DFT results

| Compound | Space group | System | Method | Remark | Electron effective mass [m0] |
|---|---|---|---|---|---|
| Cs3LiNp3S8 | R-3m | - | r2SCAN+rVV10 | - | 41.00 |
| Ca₂AlTaO₆ | Fm3̄m | lattice fixed to that of Sr₂AlTaO₆ | HLE17 | - | 1.07 |
| Y2MnS4 | Fd-3m | +3% uniaxial strain along [001] | PBEsol | - | 0.23 |
| Ba10N5ClF4 | R-3m | - | r²SCAN | - | 0.80 |
| C₁₉H₁₅N₃O₂ | P1̄ | - | r2SCAN+rVV10 | - | 4.90 |
| RbAgTiBr₆ | P312 | - | r2SCAN+rVV10 | - | 5.00 |
| LiH₂I | Pmmn | - | PBEsol+D3(BJ) | doubtful | 0.77 |
| Ge₂SiF₈ | C2/m | - | r2SCAN+rVV10 | - | 1.60 |
| BaTaF₇ | P2₁/m | - | r²SCAN | - | 14.00 |
| AlPSiS | P3m1 | - | LDA | - | 0.45 |
| CsRbCa₂P₂ | P4mm | - | PBEsol | - | 0.27 |
| GaVSe₃ | P2₁/m | - | r2SCAN+rVV10 | - | 2.50 |
| HfS₃ | P2₁/m | +1.5% uniaxial deformation along [100] | rev-vdW-DF2 | - | 0.63 |
| MnTiF6 | P-1 | -3% biaxial strain in the (010) plane | PBEsol | doubtful | 3.41 |
| SnS2 | R-3m | sheet, 1 layer | TASK | - | 0.39 |
| CsTiAt₃ | P6₃/mmc | - | r2SCAN+rVV10 | - | 3.00 |
| NaLuRuH6 | F-43m | - | PBEsol+SOC | - | 0.63 |
| Ba₂LaSbO₆ | R3̄ | (0001) biaxial strain, ε = -1% | LDA | - | 0.62 |
| K₂ErYTe₄ | P2/m | - | r2SCAN+rVV10 | - | 0.52 |
| CsRbBi2O4 | C2 | - | r²SCAN | - | 0.96 |
| Cs₂CuMnBr₆ | P4/nmm | - | r2SCAN+U+rVV10 | - | 0.84 |
| CsKSe | F4̄3m | - | PBEsol+SOC | - | 0.33 |
| CsPbVS₄ | P2₁/m | - | r2SCAN+rVV10 | - | 3.60 |
| C₄H₁₁Br₂N | Pnma | - | r2SCAN+rVV10 | - | 2.50 |